Simulation summary

Compound	Symmetry	Functional	Average distance d_avg from S to the 2 nearest atoms [Å]
Ta2S5	C2/m, No. 12	PBE+D3(BJ)	2.422